Hf2WGa2 in P4/mbm
functional: DFT-r2SCAN
ΔE_hull: 84 meV/atom
cohesive energy E_c: 5.67 eV/atom
N(E_F): 0.48 per eV per atom
bare Sommerfeld coefficient: 5.65 mJ/(mol K²)
mass per unit volume: 12.95 g/cm^3
formation energy with SOC: -0.398 eV/atom

BaGe6N8 in Imm2
functional: DFT-r2SCAN
constant-volume heat capacity at 50 K: 44 J/(mol K)
constant-volume heat capacity at 100 K: 112 J/(mol K)
constant-volume heat capacity at 200 K: 206 J/(mol K)
constant-volume heat capacity at 298 K: 262 J/(mol K)
constant-volume heat capacity at 600 K: 334 J/(mol K)
constant-volume heat capacity at 1000 K: 358 J/(mol K)